Calculated properties

TaSiC2 [P3m1] by PET-MAD-S 1.6 (machine-learned potential) => unit-cell volume (4 atoms) 49.21 Å³